amorphous Hf41Ta37Ge22 oxide; r2SCAN+rVV10 (remark: a learned potential made the glass; this method failed its lab check; its conductivities tend to be low); κ_AF(600 K) 0.822 W/(m K)